Ti₅Si₃ (I4/mcm, #140) by r²SCAN -> total magnetic moment per formula unit 0.00 μB
FeNa₂TeO₆ (P3̄1c, #163) by r2SCAN+U (remark: the magnetic order is undecided) -> total magnetic moment per formula unit 2.0 μB
Mn4GeS8 (F222) by r²SCAN -> total magnetic moment per formula unit 0.00 μB
NiAg (P3m1, #156) by PBEsol (remark: another spin order may be lower) -> total magnetic moment per formula unit 0.51 μB